DFT results

With HSE06, we obtain for hydrogen in an interstitial position in wurtzite cadmium selenide (P63mc) a transition level above valence band (+1/0) of 1.57 eV and a transition level below conduction band (+1/0) of 0.02 eV. With r2SCAN, we obtain for double perovskite Ba2LuO6Ru (input structure in space group P-1) (remark: not the ground state) a net magnetic moment of 0.30 μB/atom.